## β-Mo₂SmRbO₈, Mo-on-Sm antisite, optimal growth conditions for forming the defect
r2SCAN with HSE06 band edges results
E_f(q = +2, E_F = E_VBM): -3.78 eV
E_f(q = +1, E_F = E_VBM): -1.73 eV
E_f(q = 0, E_F = E_VBM): 1.25 eV
E_f(q = -1, E_F = E_VBM): 6.26 eV

## half-Heusler PtTbSb, Tb-site vacancy, optimal growth conditions for forming the defect
r2SCAN with HSE06 band edges results
E_f(q = 0, E_F = E_VBM): 2.35 eV
E_f(q = -1, E_F = E_VBM): 2.36 eV
E_f(q = -2, E_F = E_VBM): 2.41 eV
E_f(q = -3, E_F = E_VBM): 2.52 eV